Computed values

Ni2Mn3O8 (space group C2/m); r2SCAN+U, quasi-harmonic to first order; directionally averaged coefficient of linear thermal expansion αL at 300 K from r2SCAN+U: 6.4 10⁻⁶/K; average linear CTE (300–1000 K, r2SCAN+U): 8.17 10⁻⁶/K; r2SCAN+U Grüneisen parameter γ at 300 K: 0.94; isochoric thermal pressure coefficient γV at 300 K from r2SCAN with a Hubbard U correction: 2.76 MPa/K